DFT results

Calculations on cinnabar HgTe with MACE-MPA-0 (machine-learned potential) yield a unit cell volume of 200.2 Å³ and a number of atoms in the cell of 6.

With DFT (r2SCAN), we obtain for Cu2In [No. 227] a unit cell volume of 350.6 Å³, a number of formula units Z of 8 and a volume per atom of 14.61 Å³.

With r2SCAN+rVV10, we obtain for Cu2GaAlSe4 [No. 82] a unit cell volume of 343.0 Å³, a number of formula units Z of 2 and a volume per atom of 21.44 Å³.

Calculations on TiInF6 [No. 148] with DFT (r2SCAN) yield a unit cell volume (hexagonal axes, 24 atoms) of 336.7 Å³.

Calculations on Ti2CoH2 [No. 139] with DFT (r2SCAN) yield a unit cell volume (Z = 2) of 96.12 Å³.

Calculations on BaOsGeO6 [No. 149] with SevenNet-l3i5 (machine-learned potential) yield a unit cell volume (9 atoms) of 134.2 Å³ and a volume per atom of 14.91 Å³.

Calculations on Li5BiMgSn5O16 [No. 20] with DFT (r2SCAN) yield a unit cell volume (112 atoms) of 1341 Å³.

With DFT (r2SCAN), we obtain for AgAu2Zn5 [No. 139] a unit cell volume of 244.5 Å³ and a number of atoms in the cell of 16.

With DFT-PBEsol, we obtain for TiHfCN [No. 123] a unit cell volume (Z = 1) of 43.41 Å³.

With revPBE+D3, we obtain for rocksalt LiH a unit cell volume (Z = 4) of 54.80 Å³.

Calculations on K4H3Cl [No. 221] with HSE06+D3 yield a unit cell volume (Z = 1) of 198.3 Å³.

Calculations on CsHg2Bi [No. 62] with DFT (r2SCAN) yield a unit cell volume of 718.6 Å³, a number of atoms in the cell of 16 and a volume per atom of 44.91 Å³.

Calculations on NaTa(BO3)2 [No. 163] with DFT (r2SCAN) yield a unit cell volume (20 atoms) of 222.0 Å³.

Calculations on ScTi13N16 [P4/mmm] with DFT (r2SCAN) yield a unit cell volume (30 atoms) of 298.8 Å³ and a volume per atom of 9.960 Å³.

Calculations on InAl2P2As [No. 44] with DFT-PBEsol yield a unit cell volume of 273.5 Å³, a number of formula units Z of 2 and a volume per atom of 22.79 Å³.

With DFT-PBEsol, we obtain for Ti3NbCu2 [P4/mmm] a unit cell volume of 89.54 Å³, a number of formula units Z of 1 and a volume per atom of 14.92 Å³.

Calculations on CsCl3 [No. 166] with DFT-PBEsol yield a unit cell volume (hexagonal axes, Z = 3) of 371.8 Å³.

Calculations on CsCd4As3 [P4/mmm] with MS0 yield a unit cell volume (8 atoms) of 224.2 Å³.

With DFT (r2SCAN), we obtain for Na2SnF4 [No. 15] a unit cell volume of 426.2 Å³ and a number of formula units Z of 4.

With SCAN+rVV10, we obtain for C18H10I2N2O4 [No. 14] (remark: doubtful: it relaxed to a cell whose proportions differ from the given one's by over 8%) a unit cell volume (Z = 2) of 786.1 Å³.

Calculations on Ba2GeO4 [No. 62] with r2SCAN0 yield a unit cell volume of 468.2 Å³ and a number of atoms in the cell of 28.

With r2SCAN+rVV10, we obtain for Tl4SnSe3 [No. 140] a unit cell volume of 889.0 Å³ and a number of atoms in the cell of 32.

With DFT-PBEsol, we obtain for CoS [No. 194] a unit cell volume (Z = 6) of 171.1 Å³.

Calculations on Sc2NiFeO6 [No. 146] with DFT-PBE yield a unit cell volume (hexagonal axes, 30 atoms) of 322.0 Å³.